Task: estimate the r²SCAN result for HfPd2Al5 (I4/mmm).
Answer: ρλ figure of merit along the worst transport axis 40.0 ×10⁻¹⁶ Ω m²

Task: estimate the r2SCAN+rVV10 with HSE06 band edges result for N incorporated on the Se sublattice in monoclinic ZrSe3 (P21/m) (Wyckoff 2e, fractional coordinates (0.61, 0.25, 0.83), defect formation energy minimized over allowed chemical potentials).
Answer: midgap formation energy 2.65 eV

Q: What does r2SCAN+rVV10 give for monoclinic C10H12CuN8S2 (P21/c)?
A: The elastic stiffness constant C44 is 6.4 GPa, the elastic stiffness constant C55 is 5.2 GPa, the elastic stiffness constant C66 is 13.4 GPa, the elastic stiffness constant C15 is -2.4 GPa, the elastic stiffness constant C25 is -0.2 GPa and the elastic stiffness constant C35 is -1.3 GPa.

Task: estimate the HSE06 + spin-orbit coupling result for n-type carriers in orthorhombic CaIn2S4 (Cccm).
Answer: (S²σ/τ)_max at T = 300 K 13 ×10¹⁰ W/(m K² s), (S²σ/τ)_max at T = 600 K 29 ×10¹⁰ W/(m K² s) and (S²σ/τ)_max at T = 900 K 41 ×10¹⁰ W/(m K² s)

Task: estimate the r²SCAN result for a (110)-oriented cubic Zr3Al2O surface (P4132) (outermost layer half a plane of Zr2O2, subsurface Zr).
Answer: surface energy 2.07 J/m2

Q: What does r²SCAN give for NiCu5Au4 (P4/mmm)?
A: The imaginary part of the dielectric constant due to interband transitions at 3 eV is 7.4 and the imaginary part of the dielectric constant due to interband transitions at 5 eV is 5.0.

Task: estimate the PBEsol+DMFT at 600 K with a fixed double counting result for TiV2Pd9 (P-3m1) (double counting: fixed, bands: pbesol, kelvin: 600).
Answer: magnetic-ion contribution to the states at the poorer edge of the DMFT gap (0 if there is no gap or a wide band sets it) 0.00 %

Q: What does r²SCAN give for monoclinic BaPt2Zn3 (C2/m)?
A: The volume-specific absorption cross-section σ_abs/V of a small sphere in H₂O (400–700 nm) is 21 μm²/μm³ and the volume-specific absorption cross-section σ_abs/V of a small sphere in H₂O (700–1350 nm) is 4.5 μm²/μm³.

Task: estimate the HSE result for orthorhombic FrCuScF6 (Imma).
Answer: calculated band-gap energy 4.57 eV

Q: What does r²SCAN give for monoclinic ordered Hf2In0.5Al0.5 (C2/m)?
A: The reflectivity (450 nm) is 48 %, the reflectivity (550 nm) is 51 %, the reflectivity (633 nm) is 54 % and the reflectivity (650 nm) is 55 %.

Task: estimate the GAM result for trigonal RbAg2TlSe2 (P-3m1) (remark: doubtful: the gap is so narrow that the bands may be inverted).
Answer: electron effective mass 0.05 m0

Q: What does r2SCAN+rVV10 give for the Rh (001)/MgO (110) interface (remark: this method failed a lab check: a work of adhesion's change between two substrates)?
A: The work of separation is 2.16 J/m2, the W_adh (upper limit 2 × metal surface energy) is 2.16 J/m2 and the contact angle θ is 107 deg.

Task: estimate the r2SCAN+rVV10 result for monoclinic CaGe2P2 (C2/m).
Answer: calculated band-gap energy 0.00 eV

Task: estimate the DFT-LDA result for trigonal TlSiS3 (P-31m) (remark: without LO-TO splitting).
Answer: highest-frequency Γ mode without LO–TO splitting 530 cm-1

Q: What does r2SCAN+rVV10 give for HfTe2 (P63mc)?
A: The Hf 5d partial density of states at the Fermi level per eV per Hf atom is 0.27, the Te 5s partial density of states at the Fermi level per eV per Te atom is 0.004 and the Te 5p partial density of states at the Fermi level per eV per Te atom is 0.057.

Task: estimate the r2SCAN+rVV10 result for triclinic C30H32N2O2S2Si2 (P-1).
Answer: electron effective mass mn* (density of states) 7.1 m0, NC (300 K) 4.7e+20 per cm³, energy separation between the two lowest conduction bands 0.57 eV, effective mass of holes 8.6 m0, density of states effective mass of holes 7.5 m0 and effective DOS Nv (T = 300 K) 5.2e+20 per cm³